DFT results

| crystal | space group | system | functional | remark | result |
|---|---|---|---|---|---|
| In₂Se₃TeZn | P1 | - | r²SCAN+rVV10 | - | isochoric specific heat at 298 K 0.254 J/(g K) |
| Ir₂K₃LiO₉ | P6₃/mmc | - | r2SCAN meta-GGA | - | net moment 0.0 μB/atom |
| CoEuO₆Te | P-31c | - | r²SCAN+U | - | electron density of states mass 29 m_e; effective density of conduction states at 300 K 4e+21 per cm³; distance to the next conduction band of its spin 2.62 eV; hole mass 11 m_e; hole density of states mass 12 m_e; effective density of valence states at 300 K 1.1e+21 per cm³ |
| BiCaSc | I4/mmm | - | r²SCAN+rVV10 | - | field gradient Vzz (Ca) -1.29 ×10²¹ V/m²; field gradient's asymmetry (Ca) 0.00; quadrupole coupling size (Ca) 1.27 MHz; highest NQR line (Ca) 0.273 MHz; field gradient Vzz (Sc) -3.75 ×10²¹ V/m²; field gradient's asymmetry (Sc) 0.60 |
| BaNaNdO₉Si₃ | P2₁2₁2₁ | - | r2SCAN meta-GGA | - | hole mass (along a) 5.9 m_e; hole mass (along b) 8.0 m_e; hole mass (along c) 23 m_e |
| C₁₂H₂₄MgO₂(001) surface | P-1 | H₂C termination above 3 H and, on the other side, H termination above H, H₂C, 3 H, C, H, H₂C, H, C, H₂C, C, O, MgO, HC, H₂C₂ and 2 H | r²SCAN+rVV10 | - | mean surface energy 0.21 J/m²; mean tensile surface stress averaged over directions 0.0 N/m |
| KCu2MnCl8 | P-1 | - | r²SCAN+U+rVV10 | - | hole mass (at 6° from [101]) 1.4 m_e; hole mass (at 20° from [1−1−1]) 10 m_e; hole mass (at 25° from [11−1]) 29 m_e |
| Hf₃Mn₂Si₃ | Cmcm | - | r2SCAN meta-GGA | - | log moment slope with log volume 1.88; hydrostatic bulk modulus 135 GPa |
| Ge₂Ru₂Y | I4/mmm | - | r2SCAN meta-GGA | - | nearest neighbours (Ru–Ge) 2.42 Å; nearest neighbours (Y–Ru) 3.24 Å |
| Mo0.889W0.111Se2 | P63/mmc | random alloy | HSE06 hybrid DFT | - | calculated band gap with spin-orbit coupling 1.39 eV; calculated least direct gap 1.83 eV; calculated gap bowing 0.01 eV |
| SbAs3Se6 | P21/m | Sn on As's site, site 2e at 0.91 0.25 0.15, in the growth that favours it most | r²SCAN+rVV10 with HSE06 band edges | - | formation energy with Fermi level in mid gap 0.23 eV |
| P-1 In₄Sn₃O₁₂(100) covered by R-3c calcium carbonate (21-34) | - | - | r²SCAN+rVV10 with HSE06 band edges | - | valence offset (film less substrate) 0.32 eV; conduction offset (film less substrate) 4.67 eV |
| BCa₃N₃ | P4/mmm | - | r²SCAN shifted to the HSE06 gap | - | refractive index at long wavelengths 2.20; electronic permittivity 4.85; refractive index at 589 nm 2.40; birefringence at long wavelengths 0.414; birefringence at 589 nm 0.496; onset of direct absorption at 1 per μm 2.25 eV |
| C₁₄H₁₄Cu₂I₂N₄ | C2/c | - | r²SCAN+rVV10 | - | volume 12 Å³/atom |
| CuSbTe | Pmn2₁ | - | r2SCAN meta-GGA | - | net moment 0.0 μB/atom |
| CrO₆Ra₂U | Fm-3m | - | r²SCAN+U | - | magnetisation 0.16 T |
| CdO | R3m | holes | r²SCAN with spin–orbit coupling | The undoped crystal's own electrons and holes change the coefficient by 10 μV/K or more up to 10¹⁹ per cm³ at 300 K, up to 10²⁰ at 600 K and up to 10²⁰ at 900 K, and the second set's often at heavier doping and lower temperature too. Those values, of which some even have their sign reversed, hang on the gap, and on giving electrons and holes the same relaxation time. r2SCAN usually makes a gap too narrow. HSE06 gives these bands a gap of 1.05 eV | Seebeck coefficient at 900 K (doping 1e+18 per cm³) -96 μV/K; Seebeck coefficient at 900 K (doping 1e+19 per cm³) -81 μV/K; Seebeck coefficient at 900 K (doping 1e+20 per cm³) 156 μV/K; Seebeck coefficient at 900 K (doping 1e+21 per cm³) 209 μV/K |
| GdCu2In | - | (110) film, about 9 Å thick | PBEsol+SOC | - | density of states within about 0.2 eV of the Fermi level 0.870 states/eV per atom; largest spin moment on one atom 6.779 μB; largest orbital moment on one atom, in size 0.164 μB |
| Hg7Zn24SiSe32 | Cm | - | HSEsol | - | calculated band gap with spin-orbit coupling 0.79 eV; density 6.05 g/cm³; energy above competing phases 45 meV/atom |
| Pb₄ZrTi₃O₁₂ (PZT 25/75) | I4mm | chromium incorporated on the zirconium sublattice (CrZr) | HSE06 hybrid DFT | - | transition level above valence band (+1/0) 0.52 eV; transition level below conduction band (+1/0) 2.81 eV; transition level above valence band (0/-1) 0.87 eV; transition level below conduction band (0/-1) 2.46 eV |
| CoNbV | Amm2 | - | r2SCAN meta-GGA | - | log moment slope with log volume 2.74; hydrostatic bulk modulus 194 GPa |
| keithconnite (Pd₂₀Te₇) | - | - | GGA-PBEsol | - | resistivity at 300 K (a) 92 μΩ cm; resistivity at 300 K (c) 110 μΩ cm |
| Ga₄NiV₃ | Pmn2₁ | - | r2SCAN meta-GGA | - | mean Bader basin volume (V) 11.7 Å³; mean Bader basin volume (Ni) 13.9 Å³; mean Bader basin volume (Ga) 15.5 Å³ |
| ZrRh2Ga | Fm-3m | - | SOGGA | - | energy of formation -0.9 eV/atom |
| CsO₈Ru₂Tl | C2/m | - | HSE06 hybrid DFT | - | calculated band gap 0.8 eV |
| Ba₃Ga₂GeSi | Imm2 | - | r2SCAN meta-GGA | - | resistivity times mean free path along worst axis 341 ×10⁻¹⁶ Ω m² |
| CoSSeTi₃Zr₃ | P-6 | - | r²SCAN+rVV10 | - | energy of formation -0.9 eV/atom |
| O₉P₂Pu₂ | C222₁ | - | r²SCAN+U | - | net moment 0.6 μB/atom |
| CaS₄ScY₂ | P2/m | - | r2SCAN meta-GGA | - | absorption of a small sphere in water (400 to 700 nm) 48 μm²/μm³; absorption of a small sphere in water (700 to 1350 nm) 7.9 μm²/μm³ |
| HfS₅Sc₂ | Cmcm | conduction electrons | HSE06 with spin–orbit coupling | - | Seebeck coefficient at 900 K (doping 1e+18 per cm³) -729 μV/K; Seebeck coefficient at 900 K (doping 1e+19 per cm³) -531 μV/K; Seebeck coefficient at 900 K (doping 1e+20 per cm³) -338 μV/K; Seebeck coefficient at 900 K (doping 1e+21 per cm³) -171 μV/K |
| Ga₀.₈₇₅Al₀.₁₂₅As/Al₀.₅In₀.₅P interface on GaAs(110) | - | - | HSE06 with spin–orbit coupling | - | hole barrier from the first layer into the second 0.682 eV; calculated first layer's gap 1.441 eV; calculated second layer's gap 2.168 eV |
| AsCV₃ | Cmcm | - | r²SCAN+DMFT at 600 K with a fixed double counting, paramagnetic | - | paramagnet's gap by DMFT 0.0 eV; mass enhancement by DMFT 1.25; electronic heat capacity coefficient γ by DMFT, per formula unit 9.9 mJ/(mol K²); largest instantaneous local moment along one axis by DMFT 1.81 μB; paramagnet's largest lasting local moment along one axis by DMFT 0.18 μB |